C1 Ca1 Cr1 (No. 129) | r2SCAN+rVV10 | average QTAIM atomic volume of Ca: 20.1 Å^3 | average QTAIM atomic volume of Cr: 9.5 Å^3 | average QTAIM atomic volume of C: 18.8 Å^3
C<sub>10</sub>H<sub>24</sub>Cl<sub>2</sub>GeP<sub>2</sub> (No. 15) | r2SCAN+rVV10 | average QTAIM atomic volume of Ge: 25.4 Å^3 | average QTAIM atomic volume of C: 10.3 Å^3 | average QTAIM atomic volume of P: 11.1 Å^3 | average QTAIM atomic volume of H: 6.2 Å^3 | average QTAIM atomic volume of Cl: 32.0 Å^3
B12 H12 Sn1 (No. 15) | DFT-r2SCAN | average QTAIM atomic volume of Sn: 21.6 Å^3 | average QTAIM atomic volume of B: 6.6 Å^3 | average QTAIM atomic volume of H: 10.6 Å^3
PtCu3Zn6 (P21/m) | DFT-r2SCAN | average QTAIM atomic volume of Pt: 18.9 Å^3 | average QTAIM atomic volume of Cu: 12.9 Å^3 | average QTAIM atomic volume of Zn: 12.4 Å^3